| compound | symmetry | functional | result |
|---|---|---|---|
| TaCoMo | P3m1 | GGA-PBE | cell volume V 45.57 Å³; number of atoms in the cell 3; volume per atom 15.19 Å³ |
| tetragonal MgAg9Zn2 | #123 | r²SCAN | cell volume V (Z = 1) 201.8 Å³; volume per atom 16.82 Å³ |
| Ta2GeP | Pc | GGA-PBEsol | cell volume V 131.0 Å³; number of formula units Z 2 |
| Ca2Pd2Ga | C2/c | r²SCAN | cell volume V (Z = 4) 426.6 Å³ |
| orthorhombic V2FeNi5 | #65 | GGA-PBEsol | cell volume V (Z = 2) 173.1 Å³ |
| orthorhombic W4IrPt3 | #42 | SG4 | cell volume V (32 atoms) 478.5 Å³; volume per atom 14.95 Å³ |
| B20 NiSi | #198 | LDA | cell volume V (8 atoms) 87.56 Å³ |
| monoclinic Cu3Al2 | #12 | GGA-PBE | cell volume V 130.7 Å³; number of formula units Z 2; volume per atom 13.07 Å³ |
| tetragonal Sc2HfGa | #123 | GGA-PBEsol | cell volume V (4 atoms) 81.12 Å³; volume per atom 20.28 Å³ |
| monoclinic BaSF | #12 | r²SCAN | cell volume V 273.7 Å³; number of atoms in the cell 12 |
| orthorhombic Au2ZnSiS4 | #31 | PET-OMAD-S+D3(BJ) (machine-learned potential) | cell volume V 305.5 Å³; number of atoms in the cell 16; volume per atom 19.09 Å³ |
| tetragonal V2MoGe2 | #127 | rMS-RPBEl | cell volume V 143.4 Å³; number of atoms in the cell 10 |
| trigonal Ba10(AsO4)6(O2) | #147 | r²SCAN | cell volume V (Z = 1) 735.8 Å³ |
| triclinic TaNbW2Mo8 | #2 | GGA-PBEsol | cell volume V (12 atoms) 188.6 Å³ |
| orthorhombic Ba2In2Se5 | #61 | r2SCAN+rVV10 | cell volume V (Z = 8) 2212 Å³ |
| cubic Pd | #225 | PW91 | cell volume V 61.41 Å³; number of atoms in the cell 4 |